Simulation summary

Formula & Space group & Theory & Remark & Result \\
\hline
hexagonal PrCrGe$_3$ & P6$_3$/mmc & r²SCAN & - & volume of the unit cell (10 atoms) 194.9 Å³; volume per atom 19.49 Å³ \\
trigonal SbTe$_3$ & P$\bar{3}$m1 & r2SCAN+rVV10 & - & volume of the unit cell (Z = 3) 383.9 Å³; volume per atom 31.99 Å³ \\
zinc-blende BP & F-43m & GFN1-xTB (tight binding) & - & volume of the unit cell 95.75 Å³; number of formula units Z 4; volume per atom 11.97 Å³ \\
rhombohedral Ta$_2$Cr$_3$Fe & R$\bar{3}$m & r²SCAN & doubtful & volume of the unit cell (hexagonal axes) 244.0 Å³; number of atoms in the cell 18 \\
full-Heusler MnCo$_2$Si & - & LDA & - & volume of the unit cell 167.0 Å³; number of formula units Z 4 \\
calcite-type VBO$_3$ & - & PBE+D3 & - & volume of the unit cell (hexagonal axes, Z = 6) 267.9 Å³ \\
cubic ordered Si$_{0.875}$Ge$_{0.125}$ & P$\bar{4}$3m & Tersoff (force field) & - & volume of the unit cell 162.7 Å³; number of atoms in the cell 8 \\
cubic LiScAuGa & F$\bar{4}$3m & GGA-PBEsol & - & volume of the unit cell (16 atoms) 254.1 Å³ \\